Q: What does r2SCAN+rVV10 give for the orthorhombic tetraindium tritelluride (010)/tetragonal potassium azide (001) interface?
A: The work of separation is 0.13 J/m2, the minimum atom–atom distance between film and substrate is 2.89 Å and the interfacial dipole shift is -0.01 eV.

Q: What does r2SCAN+rVV10 give for the tetragonal BaAu2O4 (100)/cubic cadmium oxide (100) interface?
A: The work of separation is 1.11 J/m2 and the minimum atom–atom distance between film and substrate is 2.03 Å.

Task: estimate the r2SCAN+rVV10 result for the hexagonal titanium diboride (10-12)/cubic niobium (110) interface.
Answer: work of separation 5.06 J/m2, minimum atom–atom distance between film and substrate 2.26 Å and contact potential difference Φ(TiB2) − Φ(Nb) 0.40 eV

Q: What does r2SCAN+rVV10 give for rhodium (001)/indium oxide (110) (bixbyite type) (remark: this method failed a lab check: a work of adhesion's change between two substrates)?
A: The work of separation is 2.16 J/m2, the effective work of adhesion min(W_sep, 2γ_metal) is 2.16 J/m2 and the contact angle θ is 107 deg.

Q: What does r2SCAN+rVV10 give for the orthorhombic tantalum monoboride (010)/rhombohedral boron subarsenide (10-11) interface (remark: this method failed a lab check: work of separation)?
A: The work of separation is 3.93 J/m2.

Task: estimate the r2SCAN+rVV10 result for the tetragonal cobalt distannide (101)/cubic indium arsenide (110) interface (remark: this method failed a lab check: work of separation).
Answer: work of separation 0.85 J/m2

Q: What does r2SCAN+rVV10 give for CuZn (110)/Mo-terminated CuAl2-structured dimolybdenum boride (001)?
A: The work of separation is 3.74 J/m2, the effective work of adhesion min(W_sep, 2γ_metal) is 3.23 J/m2, the contact angle θ is 0 deg and the interfacial distance is 2.22 Å.

Task: estimate the r2SCAN+rVV10 result for the hexagonal zinc oxide (10-10)/orthorhombic cadmium diphosphide (010) interface, coincidence cell 4.
Answer: work of separation 0.847 J/m2, minimum atom–atom distance between film and substrate 2.25 Å and interfacial dipole shift 0.0399 eV

Task: estimate the r2SCAN+rVV10 result for R-3m Bi2Te3(0001) on Fm-3m ThO2(111).
Answer: work of separation 0.32 J/m2, minimum atom–atom distance between film and substrate 3.15 Å and interfacial dipole shift 0.11 eV

Task: estimate the r2SCAN+rVV10 result for silver (111)/Nb-terminated 211 MAX-structured Nb2AlC (0001).
Answer: work of separation 3.25 J/m2, effective work of adhesion min(W_sep, 2γ_metal) 2.48 J/m2, contact angle θ 0 deg and interfacial distance 2.49 Å

Q: What does r2SCAN+rVV10 give for the cubic yttrium hexaboride (110)/hexagonal hafnium (10-11) interface, coincidence cell 4?
A: The work of separation is 5.12 J/m2, the minimum atom–atom distance between film and substrate is 2.34 Å and the contact potential difference Φ(YB6) − Φ(Hf) is 1.53 eV.

Task: estimate the r2SCAN+rVV10 result for the hexagonal yttrium disilicide (10-11)/hexagonal ruthenium (10-10) interface, coincidence cell 2.
Answer: work of separation 4.11 J/m2, minimum atom–atom distance between film and substrate 2.37 Å and contact potential difference Φ(YSi2) − Φ(Ru) -0.740 eV

Task: estimate the r2SCAN+rVV10 result for I-42d ZnSnSb2(100) on Fm-3m MgSe(100).
Answer: work of separation 0.17 J/m2, minimum atom–atom distance between film and substrate 3.10 Å and interfacial dipole shift -0.14 eV

Task: estimate the r2SCAN+rVV10 result for the cubic erbium arsenide (100)/cubic rhodium (100) interface.
Answer: work of separation 3.08 J/m2, minimum atom–atom distance between film and substrate 2.42 Å and contact potential difference Φ(ErAs) − Φ(Rh) -1.09 eV

Task: estimate the r2SCAN+rVV10 result for the tetragonal Nb5Se4 (110)/rhombohedral alumina (01-12) interface, coincidence cell 2 (remark: this method failed a lab check: work of separation).
Answer: work of separation 0.797 J/m2

Task: estimate the r2SCAN+rVV10 result for titanium aluminide (101)/germanium dioxide (110) (rutile type) (remark: this method failed its lab check).
Answer: work of separation 2.20 J/m2, effective work of adhesion min(W_sep, 2γ_metal) 2.20 J/m2 and contact angle θ 86 deg